DFT results

compound & space group & case & method & remark & result \\
\hline
tetragonal MoNi$_{2}$Ga & No. 123 & - & LDA+SOC & - & calculated bandgap energy 0.00 eV \\
tetragonal AgCu$_{3}$ & No. 123 & (110) surface, thickness t = 7.6 Å & DFT-r2SCAN & - & mean NN distance 2.499 Å; slab thickness between the outermost nuclei 6.080 Å; separation of the closest pair of atoms 2.396 Å \\
glassy N$_{0.5714}$Si$_{0.4286}$ & - & Hf$_\text{Si}$, avg. over sites & DFT-r2SCAN & the same calculation in HSE06 failed its lab check in oxides; a learned potential made the glass & transition level ε(0/+1) measured from the VBM 0.05 eV; transition level ε(−1/0) measured from the VBM 2.58 eV \\
orthorhombic Ce$_{2}$Ni$_{2}$Sn & No. 71 & - & DFT-r2SCAN & - & unsigned on-site spin magnetic moment (Ce, w/ SOC) 0.91 μ_B; unsigned on-site spin magnetic moment (Ni, w/ SOC) 0.16 μ_B; net spin moment μ$_{S}$ from a spin-orbit calculation 1.95 μB per formula unit \\